Calculated properties

Li₂SrCeCl₈ in P2/m / r²SCAN+rVV10 / hole effective mass at 12° from the a axis: 6.0 m_e / hole effective mass at 12° from the normal to the ab plane: 20 m_e
tin(II) oxide (SnO) in Pca2₁, n-type conduction / HSE06 + SOC / maximum power factor per unit relaxation time (PF/τ) at 300 K: 12 ×10¹⁰ W/(m K² s) / maximum power factor per unit relaxation time (PF/τ) at 600 K: 43 ×10¹⁰ W/(m K² s) / maximum power factor per unit relaxation time (PF/τ) at 900 K: 78 ×10¹⁰ W/(m K² s)
RbLiF3 in P21/c / DFT-r2SCAN / calculated minimum direct energy gap: 1.68 eV
SrLaZn₁₀(010) surface in Pmmm, 2 Zn termination above LaZn₃ / DFT-r2SCAN / work function φ: 4.2 eV
Ca₄Pt₂Cu in R3̄m / DFT-r2SCAN / bulk resistivity times mean free path along the axis where the product is largest: 25.6 ×10⁻¹⁶ Ω m²
La₂Ni₄GeP₃ in P4̄m2 / DFT-r2SCAN / shear modulus μ: 70.9 GPa / Young modulus: 181 GPa / Poisson's coefficient ν: 0.28 / theoretical density: 7.16 g/cm³ / K: 136 GPa / universal elastic anisotropy (A_U): 0.33
P3̄m1 PtTe₂(0001)/C2/c LaNbO₄(221̄) interface / r²SCAN+rVV10 / shortest nearest-neighbour distance across the interface: 2.74 angstrom / interface dipole (ID): 0.0681 eV
Cs6AlSb3 in P21/m, at 300 K / r²SCAN+rVV10 / a-axis lattice thermal conductivity of a single 100 nm grain: 0.31 W/mK / κ_L along b in a single 100 nm grain: 0.39 W/mK / phonon thermal conductivity in the c direction inside one 100 nm grain: 0.30 W/mK
Dy2MgTiO6 in Pm / DFT-HSE06 (remark: 4f levels left out) / calculated minimum direct energy gap: 4.96 eV / calculated E_gap with SO coupling: 4.87 eV
NaLiSb2S4 in C2 / DFT-r2SCAN / electron effective mass along b: 0.28 m_e / m_e* at 3° from a: 0.31 m_e / electron effective mass in a direction tilted 3 degrees from the perpendicular to the ab plane: 7.9 m_e
PtCu₂Ga in P4/mmm / SCAN / DOS within ~0.2 eV of E_F: 0.378 states/eV per atom / Fermi velocity averaged over the Fermi surface: 7.045 10⁵ m/s
ScNiIrSi3 in I4/mmm / DFT-r2SCAN / volume: 15 Å3/atom
La6RhZn5 in Immm / DFT-r2SCAN / volume: 26 Å3/atom
Pd₅BiSe in P4/mmm / DFT-r2SCAN / hyperbolic bandwidth: 0.00 eV / interband ε_2 averaged over 800–2500 nm: 29
Sr₃SiP₄ in Pnma, 600 K / DFT-r2SCAN / a-axis phonon thermal conductivity κ_ph: 1.0 W/mK / κ_lat (b axis): 1.2 W/mK / κ_lat (c axis): 0.76 W/mK
Ag₃In(PO₄)₂ in C2/m / DFT-r2SCAN / m_e* (⊥ bc): 0.40 m_e / electron mass parallel to the c-axis: 0.43 m_e / electron effective mass along b: 0.52 m_e